{"compound": "CuBa₂SeO₆", "space_group": "Fm3̄m", "method": "r²SCAN", "calculated band gap [eV]": 0.00}
{"compound": "Sn₂Pd₂Y", "space_group": "I4/mmm", "method": "r²SCAN", "calculated band gap [eV]": 0.00}
{"compound": "C₁₈H₃₂N₈O₂", "space_group": "P1̄", "method": "HSE06", "calculated band gap [eV]": 3.63}
{"compound": "corundum-type Ga₂O₃", "method": "DD-r2SCANH with spin-orbit coupling", "calculated band gap [eV]": 5.84, "expt.": "band gap 5.1 eV (α, corundum)"}
{"compound": "Bi₃RbS₅", "space_group": "Pnma", "method": "HSE06", "calculated band gap [eV]": 2.00}
{"compound": "BeTe", "space_group": "F4̄3m", "system": "+0.8% biaxial strain in the (111) plane", "method": "B3PW91", "calculated band gap [eV]": 3.08, "expt.": "unstrained BeTe (F-43m): band gap 2.8 eV"}
{"compound": "SnScRbCl₆", "space_group": "P312", "method": "r2SCAN+rVV10", "calculated band gap [eV]": 3.25}
{"compound": "Cs4Au2AsP", "space_group": "Amm2", "system": "-2.4% uniaxial strain along [100]", "method": "M06", "calculated band gap [eV]": 2.06}
{"compound": "RbSeO₂F", "space_group": "P2₁/m", "method": "r²SCAN", "calculated band gap [eV]": 3.93}
{"compound": "Y3ScC2", "space_group": "C2/m", "method": "r2SCAN+rVV10", "calculated band gap [eV]": 0.00}
{"compound": "Mn₂GeTe₂F₂", "space_group": "P4̄m2", "method": "HSE06", "calculated band gap [eV]": 0.42}
{"compound": "C14H16Cl2N2O6", "space_group": "P-1", "system": "at 1.5 GPa", "method": "HSE06+D3", "calculated band gap [eV]": 2.49}
{"compound": "ordered CsK₀.₅Rb₀.₅Se", "space_group": "P4̄m2", "method": "HISS", "calculated band gap [eV]": 2.93}
{"compound": "monoclinic ilvaite CaFe₃Si₂O₉H", "method": "HSE06", "calculated band gap [eV]": 1.67}
{"compound": "AgCs₂SbBr₆ double perovskite", "method": "HSE06", "calculated band gap [eV]": 1.48, "expt.": "band gap 1.64 eV (double perovskite, indirect)"}
{"compound": "C2H8Hg3NSb3Se8", "space_group": "Aem2", "method": "r2SCAN+rVV10", "calculated band gap [eV]": 1.97}